First-principles data

Formula	Space group	Method	Result
Y2WCoSi2C	Cm	r2SCAN	closest Co–C contact distance 1.83 Å; closest W–C contact distance 1.93 Å; closest Co–Si contact distance 2.33 Å; closest Y–C contact distance 2.58 Å
K2Mo3O10 (potassium trimolybdate)	C2/c	r2SCAN	closest Mo–O contact distance 1.71 Å; closest K–O contact distance 2.71 Å
Li3PSe4	P-43m	r²SCAN+rVV10	closest P–Se contact distance 2.21 Å; closest Li–Se contact distance 2.56 Å
SnNaK2Cl5	Cmc21	r²SCAN+rVV10	closest Sn–Cl contact distance 2.63 Å; closest Na–Cl contact distance 2.69 Å; closest K–Cl contact distance 3.01 Å
rock-salt AgCl	Fm-3m	r2SCAN	closest Ag–Cl contact distance 2.77 Å
Bi2Ag2K3Rb	Pm	r²SCAN+rVV10	closest Ag–Bi contact distance 2.77 Å; closest K–Bi contact distance 3.60 Å; nearest-neighbour K–K distance 3.68 Å; closest Rb–Bi contact distance 3.69 Å
Ca2AuZn7	P-4m2	r2SCAN	nearest-neighbour Zn–Zn distance 2.46 Å; closest Au–Zn contact distance 2.59 Å; closest Ca–Zn contact distance 3.18 Å
SrMnP2O8	P-1	r²SCAN+U	closest P–O contact distance 1.49 Å; closest Mn–O contact distance 1.82 Å; closest Sr–O contact distance 2.39 Å
FeCrP2O8	P21/m	r²SCAN+U	closest P–O contact distance 1.51 Å; closest Fe–O contact distance 1.91 Å; closest Cr–O contact distance 1.93 Å
AlWFe2	Fm-3m	r2SCAN	closest Fe–Al contact distance 2.55 Å; closest Fe–W contact distance 2.55 Å
Ba3MgW2O9	C2	r²SCAN+U	closest W–O contact distance 1.88 Å; closest Mg–O contact distance 2.07 Å; closest Ba–O contact distance 2.84 Å
TiFe2Ir	P4/mmm	r2SCAN	nearest-neighbour Fe–Fe distance 2.56 Å; closest Ti–Ir contact distance 2.56 Å
GaNi2Sc2	Immm	r2SCAN	nearest-neighbour Ni–Ni distance 2.36 Å; closest Ni–Ga contact distance 2.46 Å; closest Sc–Ni contact distance 2.63 Å
Ag2Ca6Sr	C2/m	r2SCAN	closest Ca–Ag contact distance 3.12 Å; closest Sr–Ag contact distance 3.84 Å
YRhAl	Pnma	r2SCAN	closest Rh–Al contact distance 2.59 Å; closest Y–Rh contact distance 2.73 Å
PuNaCs2Cl6	Fm-3m	r²SCAN+U	closest Pu–Cl contact distance 2.71 Å; closest Na–Cl contact distance 2.74 Å; closest Cs–Cl contact distance 3.85 Å